Computed values

Compound  Symmetry  Functional  Shear modulus [GPa]  Young's modulus [GPa]
Ni<sub>4</sub>Co<sub>2</sub>Si<sub>3</sub>  Pnma, no. 62  r2SCAN  97.2  255